r²SCAN+rVV10 run on hexagonal Cr2AlC(0001)/stannite-type Cu2CdGeTe4(110) interface finished: minimum atom–atom distance between film and substrate = 2.47 angstrom, interfacial dipole energy = -0.04 eV
r²SCAN+rVV10 run on SiO2(001) (P41212)/spinel MgSc2S4(100) interface finished: minimum atom–atom distance between film and substrate = 1.89 angstrom
r²SCAN+rVV10 run on cubic RhSi(110)/orthorhombic LaLuO3(001) interface, lattice match 2 finished: minimum atom–atom distance between film and substrate = 1.67 angstrom, interfacial dipole energy = 2.56 eV
r²SCAN+rVV10 run on Pm-3m ScPd3(100) on Pnma CaZrO3(010) finished: minimum atom–atom distance between film and substrate = 2.04 angstrom, interfacial dipole energy = 0.944 eV
r²SCAN+rVV10 run on fcc Cu(100)/monoclinic AsS2(100) interface finished: minimum atom–atom distance between film and substrate = 2.16 angstrom, interfacial dipole energy = -0.243 eV
r²SCAN+rVV10 run on cubic CuBr(100)/tetragonal InGaAs2(001) [zincblende (100)] interface, lattice match 3 finished: d_min across the interface = 2.28 angstrom
r²SCAN+rVV10 run on hexagonal YSi2(10-11)/tetragonal BaZrN2(001) interface, lattice match 2 finished: minimum atom–atom distance between film and substrate = 3.38 angstrom, interfacial dipole energy = 1.78 eV
r²SCAN+rVV10 run on cubic ZnTe(100)/B3 AlSb(100) interface, lattice match 2 finished: d_min across the interface = 2.58 angstrom